Calculated properties

triclinic Mn5SbP6O24 in P1, triclinic / r2SCAN+U / net magnetization: 0.17 Bohr magnetons per atom
monoclinic Pr2PbSi2Se8 in Cc, monoclinic / r2SCAN meta-GGA (remark: 4f moments left out) / net magnetization: 0.00 Bohr magnetons per atom
cubic AgNi7 in Fm-3m, cubic / r2SCAN meta-GGA / net magnetization: 0.61 Bohr magnetons per atom
tetragonal Ga16Co3Gd4 in P4/mmm, tetragonal / r2SCAN meta-GGA / net magnetization: 0.00 Bohr magnetons per atom
orthorhombic NpRa2S4 in Pbam, orthorhombic / r2SCAN+rVV10 / net magnetization: 0.43 Bohr magnetons per atom
monoclinic AlFe2O4 in C2/c, monoclinic / r2SCAN+U / net magnetization: 0.14 Bohr magnetons per atom
trigonal CrCdTlCl6 in P312, trigonal / r2SCAN meta-GGA / net magnetization: 0.33 Bohr magnetons per atom
monoclinic Co2PtTi in P21/m, monoclinic / r2SCAN meta-GGA / net magnetization: 0.68 Bohr magnetons per atom
SrGe4 in R-3m / r2SCAN meta-GGA / net magnetization: 0.00 Bohr magnetons per atom
trigonal AlCaGe2 in P-3m1, trigonal / r2SCAN meta-GGA / net magnetization: 0.00 Bohr magnetons per atom
hexagonal Co3H in P63/mmc, hexagonal / r2SCAN meta-GGA / net magnetization: 1.26 Bohr magnetons per atom
monoclinic FeMnP2 in P21/m, monoclinic / r2SCAN meta-GGA / net magnetization: 0.00 Bohr magnetons per atom
rhombohedral FeBi2TiO6 in R-3, rhombohedral / r2SCAN meta-GGA / net magnetization: 0.40 Bohr magnetons per atom
Hf5MnSb2 in I4/mcm / DFT (PBEsol) / net magnetization: 0.09 Bohr magnetons per atom
monoclinic NpBrCl2 in Cc, monoclinic / r2SCAN+rVV10 / net magnetization: 1.00 Bohr magnetons per atom
Ba3Pd4As4 in C2/m / r2SCAN meta-GGA / net magnetization: 0.00 Bohr magnetons per atom
MgBe3O4 in Cc / r2SCAN meta-GGA / net magnetization: 0.00 Bohr magnetons per atom
cubic Rh3EuB in Pm-3m, cubic / r2SCAN meta-GGA / net magnetization: 1.11 Bohr magnetons per atom
monoclinic CoC2N2S2 in C2/m, monoclinic, P = 2 GPa / r2SCAN+rVV10+SOC / net magnetization: 0.43 Bohr magnetons per atom
monoclinic MnMgBi2S4Br2 in C2/m, monoclinic / r2SCAN meta-GGA / net magnetization: 0.00 Bohr magnetons per atom
monoclinic ZnAgBa3 in C2/m, monoclinic / r2SCAN meta-GGA / net magnetization: 0.02 Bohr magnetons per atom
tolbachite (CuCl2) in C2/m / r2SCAN+rVV10 / net magnetization: 0.00 Bohr magnetons per atom
monoclinic Ru2CuBa3O9 in P21/m, monoclinic / r2SCAN meta-GGA / net magnetization: 0.00 Bohr magnetons per atom
monoclinic SnBaRb2Te4 in P21/c, monoclinic / r2SCAN+rVV10 / net magnetization: 0.00 Bohr magnetons per atom